Simulation summary

Sr2TeI2 (R-3m, no. 166)
functional: r²SCAN+rVV10
electron effective mass m*: 0.62 m_0

Ir2Mg2Ge (Immm, no. 71)
functional: PBEsol
D_calc: 9.92 g/cc
decomposition energy (negative if stable): 19 meV per atom
N(EF): 0.41 per eV per atom

Ni2PtTi (Cmcm, no. 63)
functional: EAM (force field)
lowest Γ-point phonon frequency excluding acoustic modes (imaginary reported as negative): 49.96 cm-1

Sn4PdNi2 (R-3m, no. 166), 119Sn Mössbauer spectrum
functional: r²SCAN
mean IS (vs. CaSnO3 or SnO2): 1.90 mm/s

Sc2SbTe (P63/mmc)
functional: the Boltzmann equation for a metal (r²SCAN, scaled by Ziman's formula, with PBEsol's spin-orbit correction)
phonon-limited resistivity at 77 K from the Ziman formula (r2SCAN, including any spin-orbit correction): 4.93 μΩ·cm

Zn2Rh3MgO8 (R-3m, no. 166), neutral vacant O site (next to 3 Rh and 1 Zn), vs. pure elements, 28 atoms/cell
functional: SevenNet-l3i5 (machine-learned potential)
formation energy E_f: 3.01 eV

BaCsSbF6 (P3, no. 143)
functional: r²SCAN
effective mass of holes in the c direction: 3.4 m_0

BaPdGe3 (I4mm)
functional: r²SCAN
Tc (μ* = 0.10): 1.4 K
Tc (μ* = 0.16): 0.35 K